First-principles data

Formula; Space group; Case; Method; Remark; Result
LiBr (100) [Fm-3m]/ZnAl2Se4 (100) [I-4]; -; -; r2SCAN+rVV10 with HSE06 band edges; -; "valence band offset (film relative to the substrate) 0.422 eV; conduction band offset (film relative to the substrate) 3.33 eV"
LuV2O6; P-1; -; r2SCAN+U and HSE06; -; "strongest infrared line wavenumber 782 cm^-1; integrated intensity of the strongest infrared absorption band 1588 km/mol; IR intensity summed over all modes 11609 km/mol; maximum polar-mode LO frequency ωLO 947 cm^-1"
Fe5Ga; Cmmm; -; PBEsol+DMFT at 600 K with a fixed double counting; -; "magnetic-ion share of the DMFT DOS at the gap edge where that share is smaller (0 if gapless or if a wide band sets the gap) 0.00 %; DMFT lasting moment m averaged over the Fe sites 1.74 μ_B"
AgMg2AlS4; I-42m; -; r2SCAN shifted to the HSE06 gap; -; "refractive index at 589 nm (E ⊥ c) 2.19; refractive index along the c axis at 589 nm 2.15"
Rb2SeS; Cmcm; -; r2SCAN with spin–orbit coupling; -; "valence-band spin splitting 0.00 meV; α (VB spin splitting) 0.00 eV Å; spin splitting of the conduction band 0.00 meV; CB spin-splitting coefficient α 0.00 eV Å"
spinel CoCr2O4; Fd-3m; -; r2SCAN+U; -; "me* (DOS) 2.1 m0; CB effective density of states at room temperature 7.5e+19 cm⁻³; spacing of the two lowest conduction bands in the spin channel of the CBM 0.00 eV; opposite-spin CB edge relative to the overall CB minimum 0.32 eV; effective hole mass 7.7 m0; valence-band density-of-states effective mass 24 m0"
AlF3; Pm-3m; (210) surface; DFT-r2SCAN; -; surface ionization energy 9.9 eV
Ce4MgTi3O12; P-1; -; DFT-HSE06; -; calculated band gap Eg 1.4 eV
CuZn7; Fm-3m; -; DFT-r2SCAN; -; "plasma frequency ωp 9.40 eV; Fermi velocity vF (rms) 12.9 ×10⁵ m/s; product of resistivity and mean free path 7.67 ×10⁻¹⁶ Ω m²"
HfS2 (hafnium disulfide); -; two-dimensional crystal; rSCAN; -; electron affinity 5.1 eV
MnSF; P3m1; -; rVV10; not the ground state; min. optical phonon freq. at Γ (imag. as negative) 145.9 cm^-1
ScMgPtAg; F-43m; -; DFT-r2SCAN; -; "shortest Mg–Pt distance 2.84 angstrom; shortest Sc–Ag distance 2.84 angstrom"
CoAsS (cobalt sulfarsenide); Pmn21; holes in the valence band; r2SCAN with spin–orbit coupling; The undoped crystal's own electrons and holes change the coefficient by 10 μV/K or more up to 10¹⁹ per cm³ at 300 K, up to 10²⁰ at 600 K and up to 10²⁰ at 900 K, and the second set's often at heavier doping and lower temperature too. Those values hang on the gap, and on giving electrons and holes the same relaxation time. r2SCAN usually makes a gap too narrow. HSE06 gives these bands a gap of 0.78 eV; "(S²σ/τ)_max at room temperature 5.2 ×10¹⁰ W/(m K² s); (S²σ/τ)_max at T = 600 K 12 ×10¹⁰ W/(m K² s); (S²σ/τ)_max at T = 900 K 17 ×10¹⁰ W/(m K² s)"
Ga7As2Sb5; Cm; Sn substituting for Sb (site 5 of 5), 1 in 15; r2SCAN+SOC; doubtful: it includes the strain energy of another functional's geometry; substitutional energy 0.8 eV
NbRhGe; Pnma; -; DFT-r2SCAN; -; "modulus of rigidity (G) 98.8 GPa; Young's modulus of elasticity 258 GPa; Poisson ratio 0.31; density 9.66 g cm⁻³; bulk modulus (K) 221 GPa; AU 0.30"
melt-quenched amorphous silicon aluminum oxynitride (Si0.7Al0.3O1.212N0.426); -; -; r2SCAN+rVV10; a learned potential made the glass; "300 K min. thermal conductivity (Cahill-Pohl) 1.3 W m⁻¹ K⁻¹; Cahill-Pohl minimum thermal conductivity at high temperature 1.7 W m⁻¹ K⁻¹; longitudinal sound velocity vl 7.53 km s⁻¹; transverse acoustic velocity 4.33 km s⁻¹"
PaHTe; P-6m2; -; DFT-r2SCAN; -; calculated Eg^SOC 0.00 eV
Au2CaSiS4; Pmn21; -; DFT-r2SCAN; -; volume 24 Å^3/atom
PbSe2 (lead diselenide); C2/m; -; r2SCAN+rVV10; -; "E_hull 98 meV/atom; cohesive energy of the solid 3.18 eV atom⁻¹; density 6.74 g cm⁻³; formation energy per atom including spin-orbit coupling -0.282 eV atom⁻¹"
La2Rh3AgSn4; P-4m2; -; DFT-r2SCAN; -; "plasma frequency ωp 4.02 eV; Fermi velocity vF (rms) 4.56 ×10⁵ m/s; product of resistivity and mean free path 14.5 ×10⁻¹⁶ Ω m²; minimum plasma frequency 2.85 eV; largest intraband plasma frequency 4.49 eV; product of resistivity and electron mean free path along the most favourable axis 11.7 ×10⁻¹⁶ Ω m²"
Mg4PdGa; I422; -; DFT-r2SCAN; -; "Bader partial charge averaged over Mg sites 1.23 e; Bader partial charge averaged over Pd sites -2.80 e; Bader partial charge averaged over Ga sites -2.11 e"
(10-1)-oriented Zn24Be3S26 surface; Cm; -; DFT-r2SCAN; -; surface energy γ 0.6 J m-2
Li2TaNbO6; P4mm; -; DFT-HSE06; -; "ε∞ 3.91; refraction index 1.98; refractive index anisotropy (Δn) 0.070; reflectivity below the band gap 0.108; electronic polarizability αe 14.6 Å³ per formula unit"
La2AgIn8; P4/mmm; cadmium interstitial; DFT-r2SCAN; -; "single-atom cadmium binding energy in the host -0.08 eV; partial atomic volume of a single added Cd atom 19.5 Å^3; difference in total cell magnetic moment (with minus without one interstitial Cd atom) 0.00 μ_B"